Ca4YSe5 (I4/mmm) by r²SCAN+rVV10 -> mean Bader basin volume (Ca) 13.6 Å³, mean Bader basin volume (Y) 16.5 Å³, mean Bader basin volume (Se) 36.1 Å³
Cs₃Cl₂Br (P-3m1, no. 164), (10-10) surface plane, film thickness 8.6 Å by DFT (r2SCAN) -> surface energy 0.3 J/m2
AlFeHf (Amm2, no. 38) by DFT (r2SCAN) -> volume 16 Å³/atom
Al₁₁RhCa (C2/m, no. 12) by DFT (r2SCAN) -> colour CIELAB (L*) 88, colour CIELAB (a*) 1, colour CIELAB (b*) 0.00, colour CIELAB (C*) 1
Hf₀.₅₃Si₀.₂₄Al₀.₂₃Ox glass by r²SCAN+rVV10 (remark: a learned potential made the glass) -> density 6.421 g/cm³, Young's modulus 120.133 GPa, mean coordination of the cations 5.320, mean bond length 1.962 Å, formation energy -3.396 eV/atom
ScNiAl4 (Cmcm) by DFT (r2SCAN) -> quadrupole coupling size (Ni) 8.40 MHz, highest NQR line (Ni) 4.76 MHz
Ba5Ga6O14 (Cmc21) by DFT (r2SCAN) -> distance to the next valence band 0.00 eV
GaInAsP (R3m, no. 160), at a temperature of 300 K by r²SCAN+rVV10 -> lattice thermal conductivity (a) 23 W/(m K), lattice thermal conductivity (b) 23 W/(m K), lattice thermal conductivity (c) 20 W/(m K)
Ca3La3Sn4 (Amm2) by DFT (r2SCAN) -> resistivity times mean free path along worst axis 96.0 ×10⁻¹⁶ Ω m², spin polarisation of current 13 %
Be2PtS3 (P-4m2) by G0W0 with the Bethe-Salpeter equation (from r²SCAN) (remark: estimated for the indirect exciton, with the direct one at 2.46 eV) -> computed optical gap by G0W0 and the Bethe-Salpeter equation 2.15 eV
IrTc₃Y₂ (P6₃/mmc, no. 194), (0001) surface plane by RPBE -> adsorption energy of N by RPBE -1.09 eV, adsorption energy of O by RPBE -1.07 eV, adsorption energy of N less that of O by RPBE -0.02 eV
NaSrBr2Cl (Cmcm) by r²SCAN+rVV10 -> electron effective mass 0.41 m_e
BaSiCl₄F₂ (I4/mmm, no. 139) by DFT (r2SCAN) -> static dielectric constant 7
ordered Sn₀.₂₅Si₀.₂₅Ge₀.₅ (P3m1, no. 156) by DFT (PBEsol) -> volume 25 Å³/atom
Li2TaNbO6 (Imm2) by AM05 -> computed band gap 2.7 eV
Ni₃Sc₂Ge (P6₃/mmc, no. 194) by DFT (r2SCAN) -> states at the Fermi level per eV per atom of its element (Sc 3d) 0.45, states at the Fermi level per eV per atom of its element (Ni 3d) 0.40, states at the Fermi level per eV per atom of its element (Ge 4s) 0.019, states at the Fermi level per eV per atom of its element (Ge 4p) 0.29
Ti3Sb2(PO4)6 (R3) by DFT (r2SCAN) -> formation energy -2.5 eV/atom
CrAsSe₄ (C2/m, no. 12) by r²SCAN+rVV10 -> elastic constant (C46) -10.9 GPa
CoTh₂C₂ (I4/mmm, no. 139) by r²SCAN+rVV10 -> energy above competing phases -31 meV/atom, states at Fermi level 0.38 per eV per atom
TiGeSb (P4/nmm, no. 129), (1 0 1) surface plane, top layer Sb, then Ge by DFT (r2SCAN) -> outer atoms move out from slab middle (Sb) -0.04 Å
1T-TiS₂ (P-3m1, no. 164), Ni_{Ti}, 1 out of 9 by DFT (r2SCAN) (remark: doubtful: it includes the strain energy of another functional's geometry) -> substitution energy 4.3 eV
Nb3Cu2 (I4/mmm), at 4 GPa by hybrid DFT (HSE06) (remark: without LO-TO splitting) -> highest zone-center phonon 264 cm-1
RuFeP4 (P2/m) by DFT (PBEsol) (remark: doubtful: the gap is so narrow that the bands may be inverted) -> electron effective mass 1.20 m_e
Zn₂Cu₂Ca₃P₄ (P-3m1, no. 164) by DFT (r2SCAN) -> rms displacement at 298 K (Ca, c) 0.088 Å, rms displacement at 298 K (Ca, perpendicular to c) 0.088 Å, rms displacement at 298 K (Cu, c) 0.099 Å, rms displacement at 298 K (Cu, perpendicular to c) 0.081 Å, rms displacement at 298 K (Zn, c) 0.101 Å, rms displacement at 298 K (Zn, perpendicular to c) 0.092 Å
Mg6FeVO8 (Cmmm) by r²SCAN+U -> bulk modulus 171 GPa
I41md NbP(101) on F-43m InP(110) by r²SCAN+rVV10 with HSE06 band edges (remark: this method failed a lab check: a barrier's change between two metals on one substrate) -> electron barrier 0.25 eV, hole barrier 1.14 eV
O3-ScNaO₂ by DFT (r2SCAN) -> binding energy of a hydrogen-like donor 174.88 meV, orbital radius of a hydrogen-like donor 3.3 Å, static permittivity that screens a point charge 13.7
amorphous W70B18Nb12 by DFT (r2SCAN) (remark: a learned potential made the glass; this method failed its lab check) -> total thermal conductivity (600 K) 10.1 W/(m K)
RuCr₄V₅ (R-3m, no. 166) by DFT (r2SCAN) -> bulk modulus 151 GPa
Sr₂GeSe₂S₂ (P2₁/m, no. 11) by r²SCAN+rVV10 -> computed least direct gap 2.06 eV
V₅Ti₄ (I4/mmm, no. 139) by DFT (PBEsol) -> density 5.70 g/cm³, energy above competing phases 164 meV/atom, states at Fermi level 1.81 per eV per atom
Zn₂CoMn (I4/mmm, no. 139), P = 3 GPa by WC -> magnetic moment 1.1 μB/atom